Calculated properties

compound, symmetry, case, functional, result
NH₄Sn(HPO₄)F, Pnma, -, r2SCAN+rVV10, calculated least direct gap 3.49 eV; calculated band gap with spin-orbit coupling 3.09 eV
θ-Al2O3, C2/m, holes, r2SCAN + SOC, Seebeck coefficient at 300 K (doping 1e+18 per cm³) 667 μV/K; Seebeck coefficient at 300 K (doping 1e+19 per cm³) 468 μV/K; Seebeck coefficient at 300 K (doping 1e+20 per cm³) 272 μV/K; Seebeck coefficient at 300 K (doping 1e+21 per cm³) 99 μV/K
Li2NiZrO4, I-4m2, -, r2SCAN+U, mean Bader basin volume (Li) 2.9 Å³; mean Bader basin volume (Ni) 8.8 Å³; mean Bader basin volume (Zr) 9.7 Å³; mean Bader basin volume (O) 13.1 Å³
Hf₂InC MAX phase, P6₃/mmc, "neutral Hf monovacancy (VHf), hafnium chemical potential at its upper limit", r2SCAN, unrelaxed formation energy 5.62 eV
CuInS2, Pna21, -, r2SCAN shifted to the HSE06 gap, calculated onset above band gap 0.02 eV; onset of direct absorption at 10 per μm 2.63 eV; direct absorption at 589 nm 7.5 per μm; efficiency of an ideal solar cell 0.5 μm thick by direct absorption 32.2 %
C11H11N9O3, P-1, -, r2SCAN+rVV10, energy above hull 229 meV/atom; cohesive energy 4.94 eV/atom; density 1.70 g/cm³
W-Ir-Ga compound WIr₂Ga, P4/mmm, -, RPA@r2SCAN, formation energy -0.40 eV/atom
C₁₄H₁₆MgN₂O₁₂, P-1, -, r2SCAN+rVV10, electron effective mass 30.00 m_e
ZrRu (111)/KErS₂ (0001) stack, -, -, r2SCAN+rVV10, shortest distance across 3.34 Å; interface dipole 2.15 eV
Ti-Ta-In compound Ti₃TaIn₂, P-3m1, -, r2SCAN, magnetic moment 0.00 μB/atom
rubidium lutetium iron sulfide RbLuFeS₃, P2₁/m, -, r2SCAN+rVV10, energy above hull 19 meV/atom; cohesive energy 4.85 eV/atom; density 4.54 g/cm³
MnP-type RhAs, -, -, r2SCAN, superconducting gap 0.083 meV; London penetration depth 75 nm; coherence length 660 nm; Sommerfeld coefficient with phonon enhancement 2.9 mJ/(K² mol of formula units); states of both spins at Fermi level 0.42 per eV per atom; plasma energy 3.2 eV